Simulation summary

- Ir2Ti (space group Cmmm): GGA-PBEsol cell volume V (12 atoms) 171.7 Å³